{"formula": "Bi2YS4Cl", "sg": "C2/m", "case": "on the lattice of Bi2InS4Cl", "xc": "PET-OMAD-S (machine-learned potential)", "polycrystalline shear modulus in the Voigt-Reuss-Hill approximation [GPa]": 31.93, "modulus of elasticity (Hill average) [GPa]": 81.65, "Poisson's ratio (Hill)": 0.278, "polycrystalline longitudinal sound velocity [km/s]": 4.114, "polycrystalline transverse sound velocity [km/s]": 2.280, "θ_D from elastic constants [K]": 267.2}
{"formula": "Ba4AgAuO6", "sg": "Cmcm", "case": "Ag_Ba center, site 8e at 0.35 0 0", "xc": "r2SCAN with HSE06 band edges", "N_unpaired (q = 0)": 1, "N_unpaired (q = -1)": 0.00, "N_unpaired (q = -3)": 0.00}
{"formula": "CsRbSn2As2", "sg": "P3m1", "xc": "r2SCAN+rVV10", "splitting of the top two valence bands [eV]": 0.83}
{"formula": "CdTlAsSe", "sg": "R3m", "xc": "DFT-PBEsol", "formation energy [eV atom⁻¹]": -0.2}
{"formula": "V2NiRh3", "sg": "Cmmm", "xc": "DFT (r2SCAN)", "magnetic moment [μB/atom]": 0.2}
{"formula": "Na2TiCl4", "sg": "Pbam", "xc": "r2SCAN+U", "energy above the hull (EAH) [meV per atom]": 7, "theoretical density [g/cc]": 2.44}
{"formula": "TiTa2Si6", "sg": "C222", "xc": "DFT (r2SCAN)", "Ta quadrupolar coupling magnitude [MHz]": 385, "highest zero-field quadrupole resonance frequency of the Ta nuclei [MHz]": 79.0}
{"formula": "Sr2Al2GeO7", "sg": "P21", "xc": "DFT (r2SCAN)", "refractive index for light polarized at θ = 1° from z and φ = 0° from x": 1.699, "refractive index for light polarized along the b axis": 1.700, "refractive index for light polarized at θ = 89° from z and φ = 180° from x": 1.702}
{"formula": "B3P2Sb", "sg": "Imm2", "case": "at 4 GPa", "xc": "DFT-PBEsol", "lowest zone-center optical phonon frequency (negative if imaginary) [cm⁻¹]": 169.4, "average lattice thermal conductivity at 300 K [W/(m·K)]": 163.2, "Tr(κ_L)/3 at 300 K with zero isotopic mass variance [W/(m·K)]": 181.9}
{"formula": "PtIn", "sg": "C2/m", "case": "at 300 K", "xc": "DFT (r2SCAN)", "Λ_median of heat-carrying phonons [nm]": 24, "median group speed of heat-conducting phonon modes [km/s]": 1.8, "median τ_ph (heat carriers) [ps]": 12}
{"formula": "CsLiAm2O4", "sg": "Cmcm", "xc": "hybrid DFT (HSE06)", "theoretical E_g^dir [eV]": 1.77}
{"formula": "SrCaPd5As2", "sg": "P4/mmm", "xc": "DFT (r2SCAN)", "mean Bader atomic volume of strontium [Å3]": 18.2, "mean Bader atomic volume of calcium [Å3]": 12.0, "mean Bader atomic volume of palladium [Å3]": 20.0, "mean Bader atomic volume of arsenic [Å3]": 19.8}
{"formula": "HgGeSe", "sg": "P21/m", "case": "(101) surface, terminated by Hg over Ge and Se", "xc": "r2SCAN+rVV10", "outward shift δz of outer Hg atoms with respect to mid-slab [Å]": -0.89}
{"formula": "MgTaCu2", "sg": "Pmmm", "xc": "PET-MAD-S 1.6 (machine-learned potential)", "bulk modulus B [GPa]": 111}
{"formula": "Cu2AuGa2", "sg": "C2/m", "xc": "DFT (r2SCAN)", "Cu 3d projected DOS at the Fermi level (states/eV per Cu atom)": 0.097, "Au 5d projected DOS at the Fermi level (states/eV per Au atom)": 0.097, "Ga 4s projected DOS at the Fermi level (states/eV per Ga atom)": 0.073, "Ga 4p projected DOS at the Fermi level (states/eV per Ga atom)": 0.36}
{"formula": "ordered HfS0.5Se1.5", "sg": "C2/m", "xc": "rVV10", "lowest zone-center optical phonon frequency (negative if imaginary) [cm⁻¹]": 40.23}
{"formula": "6H-perovskite Ba3GdRu2O9", "xc": "PBEsol+DMFT at 600 K", "percentage of magnetic-ion-derived states at the poorer edge of the DMFT gap E_g, reported as 0 if E_g is zero or set by a wide band [%]": 0.00}
{"formula": "La2NHTe", "sg": "I-4m2", "xc": "DFT (r2SCAN)", "mean Bader atomic volume of lanthanum [Å3]": 21.6, "mean Bader atomic volume of nitrogen [Å3]": 16.7, "mean Bader atomic volume of hydrogen [Å3]": 8.7, "mean Bader atomic volume of tellurium [Å3]": 41.6}
{"formula": "MgSi16O32", "sg": "P2/m", "xc": "DFT (r2SCAN)", "electron effective mass for density of states calculations [m₀]": 1.4, "CB effective density of states at 300 K [per cm³]": 4.3e+19, "energy offset of the second conduction band from the first [eV]": 0.22, "hole eff. mass [m₀]": 23, "m*_DOS,h [m₀]": 9.3, "N_v at 300 K [per cm³]": 7.1e+20}
{"formula": "Zr2Al4C5", "sg": "R-3m", "xc": "vdW-DF-cx", "theoretical density [g/cc]": 4.41, "ΔE vs. competing phases [meV per atom]": 33, "D(E_F) [per eV per atom]": 0.19}
{"formula": "Sr2PdPtZn", "sg": "Imm2", "xc": "DFT (r2SCAN)", "remark": "metallic, and in good metals electrons carry most of the heat", "Pugh's ductility index (B/G)": 2.25, "P-wave velocity V_P [km/s]": 3.63, "shear sound velocity [km/s]": 1.92, "average speed of sound [km/s]": 2.15, "θ_D [K]": 222, "κ_ph,min [W/(m·K)]": 0.50}
{"formula": "MnPaTeS2", "sg": "P21/m", "xc": "r2SCAN shifted to the HSE06 gap", "theoretical blueshift of the absorption onset from the bandgap [eV]": 0.04, "photon energy at which the direct absorption coefficient reaches 10 μm⁻¹ [eV]": 0.96, "direct optical absorption coefficient α at λ = 589 nm [per μm]": 24, "ideal PCE at 0.5 μm absorber thickness (direct transitions only) [%]": 26.6}
{"formula": "Mg2Ir5ZnB2", "sg": "P4/mbm", "case": "neutral B_Mg center, 40-atom cell", "xc": "DFT (r2SCAN)", "average outward displacement of the defect's nearest neighbors [Å]": -0.010, "largest displacement magnitude among host-lattice atoms [Å]": 0.252}
{"formula": "Y2ThRu3", "sg": "P-3m1", "xc": "DFT (r2SCAN)", "reflectance at a wavelength of 450 nm [%]": 43, "reflectance at a wavelength of 550 nm [%]": 45, "reflectance at a wavelength of 633 nm [%]": 45, "reflectance at a wavelength of 650 nm [%]": 46}
{"formula": "TaCoZn2", "sg": "Fm-3m", "case": "(211) surface", "xc": "DFT (r2SCAN)", "remark": "perhaps lowered by a distortion", "surface energy σ [J/m²]": 1.2}
{"formula": "Hf3Ge2", "sg": "P4/mbm", "case": "(100) surface, terminated by half a layer of Hf over Ge", "xc": "DFT (r2SCAN)", "tensile surface stress τ averaged over in-plane directions [N/m]": 1.6}
{"formula": "Zr3NbC2N2", "sg": "R-3m", "case": "neutral Zr vacancy (next to 3 C and 3 N), 32-atom cell, from the pure elements", "xc": "hybrid DFT (HSE06)", "remark": "doubtful: it includes the strain energy of another functional's geometry", "formation energy E_f [eV]": 5.0}
{"formula": "α-MoO3", "sg": "Pnma", "case": "Li_i center", "xc": "hybrid DFT (HSE06)", "remark": "further charges may be stable", "(+/0) donor level above the valence band [eV]": 3.18, "(+/0) donor level below the conduction band [eV]": 0.36}
{"formula": "La2Ni3PdGa2", "sg": "P3m1", "xc": "DFT (r2SCAN)", "reflection dip wavelength λ_dip [nm]": 690, "reflectance at the dip [%]": 50}
{"formula": "SrIrRhO6", "sg": "P-31m", "xc": "SOGGA", "magnetic moment [μB/atom]": 0.1}
{"formula": "C6H18I4N2Pb", "sg": "P21/c", "xc": "r2SCAN+rVV10 shifted to the HSE06 gap", "refractive index at 589 nm normal to the bc plane": 2.06, "b-axis refractive index at 589 nm": 2.13, "index of refraction along c at a wavelength of 589 nm": 2.15}
{"formula": "LaAu2Ge2", "sg": "I4/mmm", "xc": "DFT (r2SCAN)", "lanthanum 5d occupation number per atom": 2.1, "occupied La 5d band center relative to the Fermi level [eV]": -2.77, "lanthanum 4f occupation number per atom": 0.2, "occupied La 4f band center relative to the Fermi level [eV]": -1.94, "gold 5d occupation number per atom": 9.6, "occupied Au 5d band center relative to the Fermi level [eV]": -5.19}